Calculated properties

compound  space group  method  result
BaSrCu4  Immm  DFT (r2SCAN)  electrons per atom (filled shells, Ba 5p) 6.0; band centre from the Fermi level (filled shells, Ba 5p) -13.77 eV; electrons per atom (filled shells, Cu 3d) 9.9; band centre from the Fermi level (filled shells, Cu 3d) -2.93 eV
triclinic C₂₆H₃₆N₄O₈Zn  P1̄  r²SCAN+rVV10  electrons per atom (filled shells, C 2p) 2.8; band centre from the valence band top (filled shells, C 2p) -4.82 eV; electrons per atom (filled shells, O 2p) 4.9; band centre from the valence band top (filled shells, O 2p) -3.49 eV
tetragonal Ag₆SiO₄(SO₄)  I4₁/amd  DFT (r2SCAN)  electrons per atom (filled shells, O 2p) 5.0; band centre from the valence band top (filled shells, O 2p) -4.55 eV
Ca3Mn2CmO8  P4mm  r²SCAN+U  electrons per atom (filled shells, Mn 3d) 4.9; band centre from the Fermi level (filled shells, Mn 3d) -5.03 eV; electrons per atom (filled shells, Cm 6d) 1.2; band centre from the Fermi level (filled shells, Cm 6d) -4.66 eV; electrons per atom (filled shells, Cm 5f) 7.1; band centre from the Fermi level (filled shells, Cm 5f) -2.85 eV
Ba2TaNbO6  Fm-3m  DFT (r2SCAN)  electrons per atom (filled shells, O 2p) 5.0; band centre from the Fermi level (filled shells, O 2p) -5.96 eV
triclinic Ti₄Nb₂Mo  P1̄  DFT (r2SCAN)  electrons per atom (filled shells, Ti 3d) 2.9; band centre from the Fermi level (filled shells, Ti 3d) -1.25 eV; electrons per atom (filled shells, Nb 4d) 4.4; band centre from the Fermi level (filled shells, Nb 4d) -1.72 eV; electrons per atom (filled shells, Mo 4d) 5.4; band centre from the Fermi level (filled shells, Mo 4d) -1.96 eV
monoclinic PrSbO₄  P2₁/c  DFT (r2SCAN)  electrons per atom (filled shells, Pr 5d) 1.1; band centre from the valence band top (filled shells, Pr 5d) -2.16 eV; electrons per atom (filled shells, Sb 5s) 0.7; band centre from the valence band top (filled shells, Sb 5s) -7.74 eV; electrons per atom (filled shells, Sb 5p) 1.1; band centre from the valence band top (filled shells, Sb 5p) -4.28 eV
orthorhombic Mg₂Rh₃Al  Cmmm  DFT (r2SCAN)  electrons per atom (filled shells, Rh 4d) 8.7; band centre from the Fermi level (filled shells, Rh 4d) -2.07 eV; electrons per atom (filled shells, Al 3p) 2.2; band centre from the Fermi level (filled shells, Al 3p) -3.41 eV